First-principles data

[PBEsol] GeSb3 (R-3m): theoretical energy band gap = 0.00 eV
[r2SCAN] BaSi6 (Cmcm): electrical resistivity at 300 K = 31.0 μΩ cm
[r²SCAN with HSE06 band edges] YZnAsO (P4/nmm), Cr substituting for Zn, in the growth that favours it most (remark: further charges may be stable): midgap formation energy = 0.32 eV
[r2SCAN] NaLi2CuH4 (I-42m): principal component of the electric field gradient at the hydrogen site = 0.63 ×10²¹ V/m², H quadrupolar asymmetry parameter η_Q = 0.39, abs(C_Q) for H = 0.044 MHz, highest nuclear quadrupole resonance frequency of hydrogen = 0.037 MHz
[r²SCAN+rVV10] Y2Te3 (Fddd), at 600 K: κ_L,a = 1.4 W/mK, lattice thermal conductivity κ_l in the b direction = 1.6 W/mK, lattice thermal conductivity along the c axis = 1.4 W/mK
[r2SCAN] TaAuAl (I4mm): DOS at E_F = 0.56 per eV per atom
[HSE06] Li2AcPuSe4 (P2/m): theoretical energy band gap = 2.22 eV
[r2SCAN] Cr3Si on N-terminated diamond (111): interfacial energy γ = 3.76 J m-2